{"formula": "SbAs3Se6", "sg": "P21/m", "xc": "r²SCAN+rVV10", "mean Bader basin volume V_Bader of Sb [Å³]": 23.7, "mean Bader basin volume V_Bader of As [Å³]": 19.0, "mean Bader basin volume V_Bader of Se [Å³]": 29.3}
{"formula": "Sr6Rh2NI3", "sg": "C2/m", "xc": "r²SCAN+rVV10", "mean Bader basin volume V_Bader of Sr [Å³]": 20.3, "mean Bader basin volume V_Bader of Rh [Å³]": 39.2, "mean Bader basin volume V_Bader of N [Å³]": 23.9, "mean Bader basin volume V_Bader of I [Å³]": 47.2}
{"formula": "TaWO5", "sg": "C2/c", "xc": "r²SCAN+U", "mean Bader basin volume V_Bader of Ta [Å³]": 9.1, "mean Bader basin volume V_Bader of W [Å³]": 10.1, "mean Bader basin volume V_Bader of O [Å³]": 13.2}
{"formula": "TlCuAsSe3", "sg": "P21/m", "xc": "r²SCAN+rVV10", "mean Bader basin volume V_Bader of Tl [Å³]": 28.7, "mean Bader basin volume V_Bader of Cu [Å³]": 12.7, "mean Bader basin volume V_Bader of As [Å³]": 16.7, "mean Bader basin volume V_Bader of Se [Å³]": 28.2}